First-principles data

triclinic La4Zr3O12 (P1, No. 1), N substituting for O (N(O)), crystallographic site 1a located at 0.66, 0.49, 0.18 by r2SCAN with HSE06 band edges → (3+/2+) triple donor level above the valence band 1.20 eV, (3+/2+) triple donor level below the conduction band 4.28 eV
cubic CaIn2O4 (Fd-3m, No. 227), Li substituting for Ca (Li(Ca)) by HSE06 (remark: further charges may be stable) → (+/0) donor level above the valence band 0.47 eV, (+/0) donor level below the conduction band 3.09 eV, (0/−) acceptor level above the valence band 0.77 eV, (0/−) acceptor level below the conduction band 2.79 eV
monoclinic GaNbO4 (C2/m, No. 12), Fe substituting for Nb (Fe(Nb)) by HSE06 → (+/0) donor level above the valence band 1.19 eV, (+/0) donor level below the conduction band 3.93 eV, (0/−) acceptor level above the valence band 1.47 eV, (0/−) acceptor level below the conduction band 3.65 eV
cubic InP (F-43m, No. 216), Sn substituting for In paired with a vacant In site (Sn(In)–Vac(In)) by HSE06 (remark: Sn_In–v_In(0) can rearrange into a lower defect; Sn_In–v_In can rearrange into a lower defect) → (0/−) acceptor level above the valence band 0.46 eV, (0/−) acceptor level below the conduction band 0.89 eV
rutile SnO2 (P42/mnm, No. 136), F substituting for O paired with In substituting for Sn (F(O)–In(Sn)) by HSE06 → (+/0) donor level above the valence band 0.25 eV, (+/0) donor level below the conduction band 2.60 eV
beta′-MoO3 (P21/c), O vacancy, site 4e at 0.21 0.05 0.5 by DD-RSH-CAM (remark: further charges may be stable) → (2+/+) double donor level above the valence band 3.19 eV, (2+/+) double donor level below the conduction band 0.41 eV
tetragonal Sr2TiO3F2 (P4/nmm, No. 129), N substituting for O (N(O)), 4f site at (0.75, 0.25, 0.29) by DD-RSH-CAM → (0/−) acceptor level above the valence band 3.39 eV, (0/−) acceptor level below the conduction band 2.76 eV
tetradymite (Bi2Te2S) (R-3m, No. 166), S antisite on the Bi site (S(Bi)) by r2SCAN+rVV10 with HSE06 band edges (remark: further charges may be stable) → (0/−) acceptor level above the valence band 0.41 eV, (0/−) acceptor level below the conduction band 0.38 eV
tetragonal CaGa2Se4 (I422, No. 97), Ga antisite on the Se site (Ga(Se)) by DD-RSH-CAM (remark: further charges may be stable) → (3+/2+) triple donor level above the valence band 1.08 eV, (3+/2+) triple donor level below the conduction band 2.04 eV, (2+/+) double donor level above the valence band 1.08 eV, (2+/+) double donor level below the conduction band 2.04 eV, (+/0) donor level above the valence band 2.09 eV, (+/0) donor level below the conduction band 1.02 eV
Sr2GaTaO6 (I4/m), Mg on Ga's site by HSE06 (remark: further charges may be stable) → (+/−) transition level above the valence band 0.40 eV, (+/−) transition level below the conduction band 5.27 eV
SrZr(PO4)2 (P-1), Li on Sr's site by HSE06 (remark: further charges may be stable) → (0/−) acceptor level above the valence band 0.81 eV, (0/−) acceptor level below the conduction band 5.28 eV
monoclinic Ge(SeO3)2 (P21/c, No. 14), N substituting for O (N(O)), Wyckoff position 4e at (0.28, 0.16, 0.98) by r2SCAN with HSE06 band edges → (0/−) acceptor level above the valence band 2.53 eV, (0/−) acceptor level below the conduction band 3.29 eV
monoclinic Zn2MoO4(TeO3) (P21, No. 4), vacant Te site (Vac(Te)) by r2SCAN with HSE06 band edges (remark: further charges may be stable) → (2+/+) double donor level above the valence band 0.35 eV, (2+/+) double donor level below the conduction band 4.45 eV, (+/0) donor level above the valence band 1.69 eV, (+/0) donor level below the conduction band 3.11 eV, (0/2−) transition level above the valence band 2.64 eV, (0/2−) transition level below the conduction band 2.16 eV
LiVO2(TeO3) (P212121), Li on Te's site by DD-RSH-CAM → (+/−) transition level above the valence band 2.34 eV, (+/−) transition level below the conduction band 2.90 eV, (−/3−) transition level above the valence band 2.82 eV, (−/3−) transition level below the conduction band 2.42 eV
monoclinic In2Se3 (Cc, No. 9), F substituting for Se (F(Se)), crystallographic site 4a located at 0.12, 0.42, 0.35 by HSE06 (remark: further charges may be stable) → (+/−) transition level above the valence band 1.44 eV, (+/−) transition level below the conduction band 0.05 eV
monoclinic AlNbO4, Mg substituting for Al (Mg(Al)) by HSE06 → (+/−) transition level above the valence band 0.89 eV, (+/−) transition level below the conduction band 4.23 eV
monoclinic TiGeO4 (P21/c, No. 14), interstitial O (O(i)) by r2SCAN with HSE06 band edges (remark: further charges may be stable) → (0/2−) transition level above the valence band 2.00 eV, (0/2−) transition level below the conduction band 1.22 eV
Y4Si2O7S3 (I41/amd), O vacancy, site 32i at 0.12 0.11 0.04 by DD-RSH-CAM (remark: further charges may be stable) → (2+/0) transition level above the valence band 2.15 eV, (2+/0) transition level below the conduction band 2.04 eV
α-Al2O3, C substituting for Al (C(Al)) by HSE06 → (+/0) donor level above the valence band 4.68 eV, (+/0) donor level below the conduction band 3.41 eV
triclinic Li6Nb2O7 (P-1, No. 2), vacant Li site (Vac(Li)), lattice site 2i, frac. coords [0.26, 0.12, 0.15] by HSE06 (remark: By its imaginary polar vibration the perfect crystal would distort at 0 K, and these numbers are for the undistorted form) → (3+/2+) triple donor level above the valence band 0.56 eV, (3+/2+) triple donor level below the conduction band 0.72 eV, (2+/+) double donor level above the valence band 0.57 eV, (2+/+) double donor level below the conduction band 0.72 eV
rhombohedral KTlO2 (R-3m, No. 166), Tl antisite on the K site (Tl(K)) by HSE06 (remark: further charges may be stable) → (2+/0) transition level above the valence band 1.55 eV, (2+/0) transition level below the conduction band 0.52 eV
scheelite-type BaWO4 (I41/a), Ta on W's site by r2SCAN with HSE06 band edges (remark: further charges may be stable) → (0/−) acceptor level above the valence band 1.86 eV, (0/−) acceptor level below the conduction band 4.45 eV
Y0.4O0.6 glass, C substituting for O (C(O)), mean value for the sites sampled by r²SCAN (remark: the same calculation in HSE06 failed its lab check; a learned potential made the glass) → (2+/+) double donor level above the valence band 2.09 eV, (+/0) donor level above the valence band 2.66 eV, (0/−) acceptor level above the valence band 2.60 eV, (−/2−) double acceptor level above the valence band 2.90 eV, (2+/0) transition level above the valence band 2.38 eV, (+/−) transition level above the valence band 2.63 eV
luzonite-type In3GaAs4 (P-43m, No. 215), As antisite on the Ga site (As(Ga)) by DD-RSH-CAM (remark: further charges may be stable) → (2+/+) double donor level above the valence band 0.40 eV, (2+/+) double donor level below the conduction band 0.27 eV
BiO(IO3) (Pca21), O vacancy, site 4a at 0.12 0.22 0.39 by r2SCAN+rVV10 with HSE06 band edges (remark: further charges may be stable) → (2+/0) transition level above the valence band 1.50 eV, (2+/0) transition level below the conduction band 2.04 eV
wurtzite AlN (P63mc), Ca on Al's site next to a vacancy of N by r²SCAN → (2+/+) double donor level above the valence band 0.90 eV, (+/0) donor level above the valence band 1.27 eV, (0/−) acceptor level above the valence band 4.00 eV, (−/2−) double acceptor level above the valence band 4.72 eV
wurtz-kesterite Ag2ZnSiS4, H at an interstitial site (H(i)) by HSE06 → (+/−) transition level above the valence band 1.95 eV, (+/−) transition level below the conduction band 1.00 eV
monoclinic ZrO2 (P21/c), La on Zr's site next to N on O's site by HSE06 (remark: the host may rearrange around La_Zr–N_O(+6); La_Zr–N_O(+6) may not be converged; the host may rearrange around La_Zr–N_O(+5); La_Zr–N_O(+5) may not be converged) → (6+/5+) transition level above the valence band 0.24 eV, (6+/5+) transition level below the conduction band 4.97 eV
cubic Mg3HgTe4 (P-43m, No. 215), vacant Hg site (Vac(Hg)) by HSE06 → (−/2−) double acceptor level above the valence band 0.86 eV, (−/2−) double acceptor level below the conduction band 1.12 eV
tetragonal BaTe2 (I4/mcm, No. 140), N substituting for Te (N(Te)) by r2SCAN+rVV10 with HSE06 band edges → (0/−) acceptor level above the valence band 0.24 eV, (0/−) acceptor level below the conduction band 0.88 eV
orthorhombic BaSr2O3 (Immm, No. 71), interstitial O (O(i)) by r2SCAN with HSE06 band edges (remark: further charges may be stable) → (0/2−) transition level above the valence band 2.33 eV, (0/2−) transition level below the conduction band 1.60 eV
monoclinic ScVO2(SeO3)2 (P21/c, No. 14), Mo substituting for vanadium (Mo(V)) by HSE06 → (+/0) donor level above the valence band 2.44 eV, (+/0) donor level below the conduction band 1.52 eV